r2SCAN+rVV10 predicts that SrLu2PtO5 in P4212 has a magnetic moment of 0.00 μB/formula unit.

HSE03 gives VMoW2O10 in Cm (remark: another spin order may be lower) a magnetic moment of 2.27 μB/formula unit.

DFT (r2SCAN) gives LaSc2Ge3 in Cm a magnetic moment of 0.00 μB/formula unit.

DFT-PBEsol gives Be5Fe in F-43m (remark: other calculations of this phase find no net moment) a magnetic moment of 1.37 μB/formula unit.

r2SCAN+rVV10 gives Ag2TcCl6 in R-3 a magnetic moment of 0.00 μB/formula unit.

TM predicts that Mg6RuS6O2 in I4/mmm (remark: another spin order may be lower) has a magnetic moment of 2.00 μB/formula unit.

r2SCAN+rVV10 gives Re2SeS3 in P-1 a magnetic moment of 0.00 μB/formula unit.

r2SCAN+U+rVV10 predicts that C14H28CoNa2O20 in P-1 has a magnetic moment of 3.00 μB/formula unit.

DFT (r2SCAN) predicts that VTa2NbSe8 in Pmmm (remark: another spin order may be lower) has a magnetic moment of 2.12 μB/formula unit.

HSE06+D3 gives Bi4In2S9 in P-3c1 a magnetic moment of 0.00 μB/formula unit.

DFT (r2SCAN) gives BaMgBiH in P3m1 a magnetic moment of 0.00 μB/formula unit.

DFT (r2SCAN) predicts that Ca3SbN in Cmcm (remark: the magnetic order is undecided) has a magnetic moment of 0.52 μB/formula unit.

r2SCAN+U gives CuVO3 in R3c a magnetic moment of 0.00 μB/formula unit.

DFT (r2SCAN) gives BaCu3O4 in P4/mmm (remark: the magnetic order is undecided) a magnetic moment of 0.00 μB/formula unit.

DFT-PBEsol predicts that MnFe8Pt2Pd in Amm2 (remark: not the ground state) has a magnetic moment of 25.08 μB/formula unit.

DFT-PBEsol predicts that Ag2Zn2Fe(PO4)3 in Cc has a magnetic moment of 0.00 μB/formula unit.

B3PW91 gives SrCu3Ge4O12 in Im-3 a magnetic moment of 3.0 μB/formula unit.

PBE+U predicts that Mn2Co2OF6 in Fd-3m (remark: another spin order may be lower) has a magnetic moment of 16.01 μB/formula unit.

DFT-PBE predicts that barium arsenide (Ba3As2) in P4/mbm has a magnetic moment of 0.00 μB/formula unit.

DFT (LDA) gives MnCoTe2 in P-4m2 (remark: doubtful; other calculations of this phase find no net moment) a magnetic moment of 2.17 μB/formula unit.

v2-sregTM predicts that Co4PtPd2Ni3 in P4mm (remark: another spin order may be lower) has a magnetic moment of 10.07 μB/formula unit.

DFT (r2SCAN) predicts that C36 MgNi2 in P63/mmc (remark: the magnetic order is undecided) has a magnetic moment of 0.54 μB/formula unit.

hybrid DFT (HSE06) predicts that iron(III) tantalate (FeTaO4) in C2/m (remark: other calculations of this phase find no net moment) has a magnetic moment of 5.00 μB/formula unit.

DFT-PBEsol predicts that Sr2Mn2OTe2F2 in I4/mmm has a magnetic moment of 0.00 μB/formula unit.